Simulation summary

Crystal  Space group  Theory  Remark  Result
In3AlSbAs3  Pm, monoclinic  r²SCAN  -  conventional cell volume 228.0 Å³; number of formula units Z 1
MgAl  R-3m, rhombohedral  SevenNet-0 (machine-learned potential)  -  conventional cell volume (hexagonal axes) 116.7 Å³; number of formula units Z 3
CSi5  P3m1, trigonal  RPBE  -  conventional cell volume (Z = 1) 104.2 Å³; volume per atom 17.36 Å³
MgTa2N4  P41212  r²SCAN  -  conventional cell volume 341.6 Å³; number of atoms in the cell 28; volume per atom 12.20 Å³
TaRuN2  Pmm2, orthorhombic  MACE-MPA-0 (machine-learned potential)  doubtful: it relaxed to a cell whose proportions differ from the given one's by over 8%  conventional cell volume 41.25 Å³; number of formula units Z 1; volume per atom 10.31 Å³
LaTiTaO6  Pna21, orthorhombic  r²SCAN  -  conventional cell volume 452.5 Å³; number of atoms in the cell 36
Ag3ZnIn  P-1, triclinic  r²SCAN  -  conventional cell volume (10 atoms) 177.1 Å³
Ga3AlAs2Bi2  Pmm2, orthorhombic  SCAN+rVV10  -  conventional cell volume (8 atoms) 214.0 Å³